Calculated properties

| Crystal | Space group | Method | Result |
|---|---|---|---|
| orthorhombic Sc2TaRu3 | Cmmm | DFT (r2SCAN) | intensity reflection coefficient at 450 nm 50 %; intensity reflection coefficient at 550 nm 51 %; intensity reflection coefficient at 633 nm 53 %; intensity reflection coefficient at 650 nm 54 % |
| LaPd2Zn3 | P6/mmm | DFT (r2SCAN) | ε2^inter(3 eV) 8.7; ε2^inter(5 eV) 7.2 |
| tetragonal LaPtPb2Si | I4mm | AM05 | average DOS within approximately ±0.2 eV of the Fermi level 0.318 states/eV per atom |
| Sr2Ni(BO3)2 | C2/m | r²SCAN+U | average vibrational frequency of the strontium atoms 143 cm-1; average vibrational frequency of the nickel atoms 209 cm-1; average vibrational frequency of the boron atoms 897 cm-1; average vibrational frequency of the oxygen atoms 471 cm-1 |
| hexagonal HfZrCu4Al2 | P-6m2 | DFT (r2SCAN) | formation enthalpy -0.4 eV atom⁻¹ |
| rhombohedral WTeO6 | R-3 | hybrid DFT (HSE06) | calculated Eg 3.4 eV |
| monoclinic La2GeCN4F2 | C2/m | vdW-DF-C09 | formation enthalpy -1.6 eV atom⁻¹ |
| trigonal In3As2Sb | P31m | r²SCAN0 | calculated Eg 0.9 eV |